DFT results

## yttrium borate (YBO₃) (Cmcm), n-type conduction
r²SCAN with spin–orbit coupling results
300 K Seebeck coefficient when doped to 1e+18 carriers per cubic centimeter: -654 μV K⁻¹
300 K Seebeck coefficient when doped to 1e+19 carriers per cubic centimeter: -455 μV K⁻¹
300 K Seebeck coefficient when doped to 1e+20 carriers per cubic centimeter: -258 μV K⁻¹
300 K Seebeck coefficient when doped to 1e+21 carriers per cubic centimeter: -83 μV K⁻¹